Calculated properties

[rVV10] C4H10N12O8 (C2/c): cell volume = 1348 Å³, number of formula units Z = 4, volume per atom = 9.911 Å³
[PBEsol] Hf3GaC2 (P63/mmc): cell volume (12 atoms) = 176.5 Å³
[HISS] RuBiPb (Fdd2): cell volume = 1136 Å³, number of formula units Z = 16
[r2SCAN] BaZrP2 (No. 62): cell volume = 426.6 Å³, number of atoms in the cell = 16
[PBE] CuAlCr4S8 (No. 216): cell volume = 988.6 Å³, number of formula units Z = 4, volume per atom = 17.65 Å³
[HSE06] K2MgTiTe4 (No. 121): cell volume (Z = 2) = 548.1 Å³, volume per atom = 34.26 Å³
[MACE-MPA-0 (machine-learned potential)] BeHgZn2S4 (No. 160): cell volume (hexagonal axes) = 486.7 Å³, number of formula units Z = 3
[PET-MAD-S 1.6 (machine-learned potential)] CuPt-ordered InGaSb2: cell volume (hexagonal axes) = 384.0 Å³, number of formula units Z = 3
[r2SCAN+rVV10] KTmSe2 (No. 166): cell volume (hexagonal axes) = 331.4 Å³, number of atoms in the cell = 12
[PET-OMAD-S (machine-learned potential)] GaAlBSb3 (No. 44): cell volume = 297.7 Å³, number of formula units Z = 2
[r2SCAN] Hf2Co9Si8 (P6/mmm): cell volume (Z = 1) = 226.1 Å³
[HSE06] ZrIn2 (No. 70): cell volume (Z = 8) = 552.1 Å³
[MACE-MPA-0 (machine-learned potential)] quaternary Heusler CrFeCoGe (No. 216): cell volume (Z = 4) = 187.8 Å³
[r2SCAN] GeSi5 (P3m1): cell volume (Z = 1) = 123.0 Å³
[r2SCAN+D4] NbOI3 (niobium(V) oxytriiodide) (No. 5): cell volume (20 atoms) = 645.0 Å³
[PBEsol+D3(BJ)] NaLiCaBr4 (No. 8): cell volume = 357.9 Å³, number of atoms in the cell = 14
[PET-OMat-S (machine-learned potential)] Cu2CaSnSe3S (Cm): cell volume = 406.1 Å³, number of formula units Z = 2
[r2SCAN+U] Ba2CoSbO6 (C2/m): cell volume = 553.2 Å³, number of formula units Z = 4
[PBE+U] Rb2Ni3SnF12 (No. 166): cell volume (hexagonal axes, 54 atoms) = 889.9 Å³
[SevenNet-l3i5 (machine-learned potential)] RbCa2O6I (No. 148): cell volume (hexagonal axes, Z = 3) = 488.2 Å³
[r2SCAN+rVV10] NiCo3Se8 (C2/m): cell volume = 427.9 Å³, number of atoms in the cell = 24, volume per atom = 17.83 Å³
[HSE12s] Gd2Au2In (No. 127): cell volume (10 atoms) = 244.1 Å³, volume per atom = 24.41 Å³
[r2SCAN+rVV10] Rb2GdYS4 (No. 164): cell volume = 217.8 Å³, number of formula units Z = 1
[PBEsol] Ba2Zn4AlSn3 (No. 115): cell volume (10 atoms) = 237.8 Å³
[GFN1-xTB (tight binding)] SnSi4 (No. 12): cell volume = 472.3 Å³, number of formula units Z = 4
[r2SCAN] CaLa2RhS5O (No. 1): cell volume (10 atoms) = 210.8 Å³, volume per atom = 21.07 Å³
[HSE06] BaSrZn2SiAl (No. 156): cell volume = 164.4 Å³, number of formula units Z = 1, volume per atom = 27.40 Å³
[r2SCAN] ScMnCoSi2 (No. 119): cell volume (Z = 2) = 142.6 Å³
[r2SCAN+rVV10] Rb4NaLiB2P4 (No. 8): cell volume = 661.2 Å³, number of formula units Z = 2
[HSE12s] Pt (platinum) (No. 166): cell volume (hexagonal axes) = 136.4 Å³, number of atoms in the cell = 9
[r2SCAN] ScPt5 (No. 65): cell volume = 187.7 Å³, number of formula units Z = 2
[PBEsol] Co2RhAl (P4/mmm): cell volume = 48.22 Å³, number of atoms in the cell = 4